Within r²SCAN, YNi2Cu4 in I4/mmm is found to have an electric field gradient Vzz at Cu of 4.53 ×10²¹ V/m², a Cu quadrupolar asymmetry parameter ηQ of 0.93, an absolute value of eQV_zz/h at the copper nucleus of 24.1 MHz and a frequency of the uppermost Cu NQR line of 13.7 MHz.

monoclinic Br7Tl3Zr in Cm was studied in r2SCAN+rVV10, where its electric field gradient Vzz at Zr equals -0.42 ×10²¹ V/m², its Zr quadrupolar asymmetry parameter ηQ equals 0.34, its absolute value of eQV_zz/h at the zirconium nucleus equals 1.77 MHz and its frequency of the uppermost Zr NQR line equals 0.520 MHz.

Within r²SCAN, hexagonal K3Nb8O21 in P63/mcm is found to have an electric field gradient Vzz at K of 1.14 ×10²¹ V/m², a K quadrupolar asymmetry parameter ηQ of 0.91, an absolute value of eQV_zz/h at the potassium nucleus of 1.67 MHz and a frequency of the uppermost K NQR line of 0.943 MHz.

tetragonal Ag3PdSn4Sr2 in P-4m2 was studied in r²SCAN, where its electric field gradient Vzz at Sr equals 1.05 ×10²¹ V/m², its Sr quadrupolar asymmetry parameter ηQ equals 0.54, its absolute value of eQV_zz/h at the strontium nucleus equals 7.76 MHz, its frequency of the uppermost Sr NQR line equals 1.26 MHz, its electric field gradient Vzz at Pd equals 1.40 ×10²¹ V/m² and its Pd quadrupolar asymmetry parameter ηQ equals 0.00.

tetragonal AgBaGa2Zn in I-4m2 was studied in r²SCAN, where its electric field gradient Vzz at Ba equals 3.49 ×10²¹ V/m², its Ba quadrupolar asymmetry parameter ηQ equals 0.00, its absolute value of eQV_zz/h at the barium nucleus equals 19.9 MHz, its frequency of the uppermost Ba NQR line equals 9.95 MHz, its electric field gradient Vzz at Ag equals 5.15 ×10²¹ V/m² and its Ag quadrupolar asymmetry parameter ηQ equals 0.00.

Within r²SCAN, rhombohedral Ag4BiF8 in R-3m is found to have an electric field gradient Vzz at Bi of -9.70 ×10²¹ V/m², a Bi quadrupolar asymmetry parameter ηQ of 0.00, an absolute value of eQV_zz/h at the bismuth nucleus of 98.9 MHz and a frequency of the uppermost Bi NQR line of 16.5 MHz.

trigonal F6Ga2H2Mg in P-3m1 was studied in r2SCAN+rVV10, where its electric field gradient Vzz at F equals 12.1 ×10²¹ V/m² and its F quadrupolar asymmetry parameter ηQ equals 0.02.

trigonal Cl6NiRhTl in P312 was studied in r2SCAN+U+rVV10, where its electric field gradient Vzz at Tl equals -9.86 ×10²¹ V/m², its Tl quadrupolar asymmetry parameter ηQ equals 0.00, its electric field gradient Vzz at Ni equals 0.57 ×10²¹ V/m², its Ni quadrupolar asymmetry parameter ηQ equals 0.00, its absolute value of eQV_zz/h at the nickel nucleus equals 2.24 MHz and its frequency of the uppermost Ni NQR line equals 1.12 MHz.

Within r2SCAN+rVV10, monoclinic I8K2PaRb in P2/m is found to have an electric field gradient Vzz at Rb of -4.72 ×10²¹ V/m², a Rb quadrupolar asymmetry parameter ηQ of 0.20, an absolute value of eQV_zz/h at the rubidium nucleus of 15.2 MHz, a frequency of the uppermost Rb NQR line of 7.66 MHz, an electric field gradient Vzz at K of 1.33 ×10²¹ V/m² and a K quadrupolar asymmetry parameter ηQ of 0.18.

Within r²SCAN, Ca2CoH5 in I4mm is found to have an electric field gradient Vzz at Ca of -0.93 ×10²¹ V/m², a Ca quadrupolar asymmetry parameter ηQ of 0.04, an absolute value of eQV_zz/h at the calcium nucleus of 0.922 MHz, a frequency of the uppermost Ca NQR line of 0.197 MHz, an electric field gradient Vzz at Co of -9.28 ×10²¹ V/m² and a Co quadrupolar asymmetry parameter ηQ of 0.00.

Within r²SCAN, tetragonal NiPt5Sb in P4/mmm is found to have an electric field gradient Vzz at Sb of -7.10 ×10²¹ V/m² and a Sb quadrupolar asymmetry parameter ηQ of 0.05.

Within r²SCAN, tetragonal LiPt6W in P4/mmm is found to have an electric field gradient Vzz at Li of 0.05 ×10²¹ V/m², a Li quadrupolar asymmetry parameter ηQ of 0.00, an absolute value of eQV_zz/h at the lithium nucleus of 0.051 MHz, a frequency of the uppermost Li NQR line of 0.025 MHz, an electric field gradient Vzz at W of 1.89 ×10²¹ V/m² and a W quadrupolar asymmetry parameter ηQ of 0.00.